Computed values

tetragonal BaPdCuSn2 (space group No. 119)
functional: r²SCAN
computed band gap including spin-orbit coupling: 0.00 eV

Pu3V2N6 (space group I4/mmm)
functional: r²SCAN
computed band gap including spin-orbit coupling: 0.00 eV

monoclinic OsSi2 (space group No. 12)
functional: r²SCAN
computed band gap including spin-orbit coupling: 0.00 eV
experiment: OsSi2 (Cmce): band gap = 1.4 eV (approximate, from intrinsic conduction, high-temperature resistivity)

monoclinic Mg8Cd16Zn7PdO32 (space group No. 12)
functional: r2SCANh
computed band gap including spin-orbit coupling: 0.88 eV
volumetric mass density: 7.07 g/cm^3
energy relative to the most stable decomposition products: 97 meV/atom

tetragonal Cs8(NO2)(N3)7 (space group No. 101)
functional: HSE06
computed band gap including spin-orbit coupling: 4.28 eV

hexagonal YbMgGa4 (space group No. 187)
functional: r²SCAN
computed band gap including spin-orbit coupling: 0.00 eV

K2TlCuCl6 (space group I4/m)
functional: r2SCAN+rVV10
computed band gap including spin-orbit coupling: 0.00 eV

hexagonal Ti6AlSn (space group No. 187)
functional: r²SCAN
computed band gap including spin-orbit coupling: 0.00 eV

monoclinic La3Ni2Au2 (space group No. 12)
functional: r²SCAN
computed band gap including spin-orbit coupling: 0.00 eV

orthorhombic Y3Ag4Sn2Si2 (space group No. 71)
functional: r²SCAN
computed band gap including spin-orbit coupling: 0.00 eV

ZnSn0.75Si0.25P2 (space group No. 122), randomly mixed alloy
functional: HSE06
computed band gap including spin-orbit coupling: 1.92 eV
computed E_g (direct): 2.02 eV
computed band-gap bowing: 0.44 eV

Nb3V8Au (space group P3m1)
functional: r²SCAN
computed band gap including spin-orbit coupling: 0.00 eV

orthorhombic SrCaPtAu (space group No. 38)
functional: r²SCAN
computed band gap including spin-orbit coupling: 0.00 eV

orthorhombic PdPtZn (space group No. 65)
functional: r²SCAN
computed band gap including spin-orbit coupling: 0.00 eV

rhombohedral La8Rh3Au3N (space group No. 166)
functional: r²SCAN
computed band gap including spin-orbit coupling: 0.00 eV

cubic Hf3NiAl2C (space group No. 227)
functional: r²SCAN
computed band gap including spin-orbit coupling: 0.00 eV

CuAu2Te4 (space group C2/m)
functional: r²SCAN
computed band gap including spin-orbit coupling: 0.00 eV

trigonal NiRhSn2 (space group No. 164)
functional: r²SCAN
computed band gap including spin-orbit coupling: 0.00 eV

triclinic NiMo6Te8 (space group No. 1)
functional: r²SCAN
computed band gap including spin-orbit coupling: 0.00 eV

tetragonal MoPt2Au (space group No. 123)
functional: r²SCAN
computed band gap including spin-orbit coupling: 0.00 eV

Cm3Os2O10 (space group P-1)
functional: r²SCAN
computed band gap including spin-orbit coupling: 0.00 eV

tetragonal Ba2Pt3AgZn4 (space group No. 115)
functional: r²SCAN
computed band gap including spin-orbit coupling: 0.00 eV

rhombohedral YAgAu4Al2 (space group No. 166)
functional: r²SCAN
computed band gap including spin-orbit coupling: 0.00 eV

monoclinic VNi2Pt2 (space group No. 12)
functional: r²SCAN
computed band gap including spin-orbit coupling: 0.00 eV